DFT results

triclinic BaV₈O₂₁ (P1̄), Rh_V defect
functional: the study of a defect (r²SCAN, along one configuration coordinate)
defect emission linewidth (FWHM) at T = 300 K: 0.48 eV
HR factor of the defect: 5.8

rhombohedral Li₈TaNb₇O₂₄ (R3), Bi_Nb defect
functional: the study of a defect (r²SCAN, along one configuration coordinate)
defect emission linewidth (FWHM) at T = 300 K: 0.60 eV
HR factor of the defect: 9.5